First-principles data

PbMg(CO3)2 [R-3, rhombohedral] by r2SCAN meta-GGA => unit cell volume (hexagonal axes, Z = 3) 348.0 Å³, volume per atom 11.60 Å³